First-principles data

PbZrO3 (P2_1/m) (+2.4% axial strain in the [010] direction) was studied in PBEsol, where its electron effective mass equals 0.61 m_e.

NbMnAu2 (P4/mmm) was studied in r2SCAN, where its electrons per atom (filled shells, Nb 4d) equals 4.4, its band centre from the Fermi level (filled shells, Nb 4d) equals -2.17 eV, its electrons per atom (filled shells, Mn 3d) equals 5.5, its band centre from the Fermi level (filled shells, Mn 3d) equals -3.67 eV, its electrons per atom (filled shells, Au 5d) equals 9.6 and its band centre from the Fermi level (filled shells, Au 5d) equals -5.27 eV.

fcc Al(100)/tetragonal Cu2S(101) was studied in r2SCAN+rVV10 with HSE06 band edges (remark: this method failed a lab check: a barrier's change between two metals on one substrate), where its electron barrier equals 0.746 eV and its hole barrier equals 0.571 eV.

Cs2Sc2Ti3O10 (C2/c) was studied in r2SCAN+U+rVV10, where its volume equals 13.4 Å³/atom.

FrK3Cl4 (Cmmm) was studied in HSE06, where its lowest optical phonon at the zone centre (negative if imaginary) equals 41.98 cm⁻¹.

Tl2SiSe3 (P-1) was studied in r2SCAN+rVV10 and r2SCAN, where its strongest infrared line equals 388 cm-1, its strongest infrared line's intensity equals 550 km/mol, its total infrared intensity equals 1394 km/mol and its highest polar longitudinal frequency equals 468 cm-1.

Ti6N (P-31m) was studied in r2SCAN, where its density equals 4.65 g/cm³, its energy above competing phases equals 22 meV/atom, its cohesive energy equals 5.30 eV/atom and its states at Fermi level equals 0.75 per eV per atom.

Sb3Te (Cmcm) was studied in r2SCAN+rVV10, where its volume equals 30.6 Å³/atom.

Within HSE06 with spin–orbit coupling, hole-type charge carriers in KLi6TaO6 (R-3m) is found to have a highest power factor over relaxation time (300 K) of 7.3 ×10¹⁰ W/(m K² s), a highest power factor over relaxation time (600 K) of 27 ×10¹⁰ W/(m K² s) and a highest power factor over relaxation time (900 K) of 41 ×10¹⁰ W/(m K² s).

Y3AsSe6 (Cmc21) was studied in r2SCAN+rVV10, where its elastic constant (C11) equals 111 GPa, its elastic constant (C12) equals 35.1 GPa, its elastic constant (C13) equals 24.2 GPa, its elastic constant (C22) equals 99.5 GPa, its elastic constant (C23) equals 36.1 GPa and its elastic constant (C33) equals 83.2 GPa.

Ca2ZnSb (Amm2) was studied in r2SCAN+rVV10, where its mean Bader charge (Ca) equals 1.37 e, its mean Bader charge (Zn) equals -1.04 e and its mean Bader charge (Sb) equals -1.70 e.

CuAuCrO5 (P-1) was studied in r2SCAN+U, where its formation energy equals -1.00 eV/atom.